r2SCAN run on CoTiSi in P-62m, hexagonal, +2.4% uniaxial strain along [11-20] finished: frequency of the lowest Γ-point optical mode (negative values denote imaginary frequencies) = 100.9 1/cm
r2SCAN run on double perovskite RuErBa2O6 finished: formation energy from the elements = -2.79 eV/atom
HSE06+SOC run on post-aragonite strontium carbonate in Pmmn, orthorhombic, electrons as charge carriers finished: largest ratio of power factor to scattering time at 300 K = 37 ×10¹⁰ W/(m K² s), largest ratio of power factor to scattering time at 600 K = 63 ×10¹⁰ W/(m K² s), largest ratio of power factor to scattering time at 900 K = 75 ×10¹⁰ W/(m K² s)
r2SCAN run on NiFe3P4 in Pm, monoclinic finished: maximum ρλ over the transport axes = 34.9 ×10⁻¹⁶ Ω m², spin polarization of the current = 34 %
r2SCAN with HSE06 band edges run on Ag2BaS2 in P-3m1, trigonal, F incorporated on the S sublattice (FS), in the growth that favours it most (remark: further charges may be stable) finished: formation energy E_f of the defect with charge +1 for a Fermi level at the top of the valence band = 0.12 eV, formation energy E_f of the defect with charge -1 for a Fermi level at the top of the valence band = 3.85 eV
r2SCAN+U run on Rb3Co2F9 in C2 finished: AFM ordering temperature (TN) = 73 K, MFA critical temperature Tc = 190 K, Curie–Weiss temperature = -202 K, magnon energy bandwidth = 24 meV, spin-wave velocity vsw (maximum) = 8.8 km s⁻¹, smallest spin wave velocity = 1.3 km s⁻¹
r2SCAN with HSE06 band edges run on CsTa3O12Se2 in P-3m1, trigonal, Mo incorporated on the Ta sublattice (MoTa), site 2d at 1/3 2/3 0.3 (remark: further charges may be stable) finished: 0–0 transition energy for hole capture starting from charge state -2 = 3.01 eV, relaxation energy for hole capture in charge state -2 = 0.54 eV, average phonon energy for hole capture in charge state -2 = 86 meV, vertical emission energy for radiative hole capture by the -2 state = 2.48 eV
HSE06 run on MgK2RbBr5 in Immm, orthorhombic finished: calculated Eg = 5.01 eV